DFT (r2SCAN) gives orthorhombic Ba2PdGe3 (Fmmm) a hull distance of 0.0 meV/atom, a crystal binding energy relative to isolated atoms of 4.04 eV atom⁻¹, a density of states at the Fermi level of 0.54 per eV per atom, a Sommerfeld constant without mass enhancement of 7.56 mJ/(mol K²) and a ρ of 6.10 g cm⁻³.